[r2SCAN] TiZn (space group P4/mmm): C11 = 197 GPa, C12 = 50.4 GPa, C13 = 96.8 GPa, C33 = 158 GPa, C44 = 111 GPa, C66 = 47.1 GPa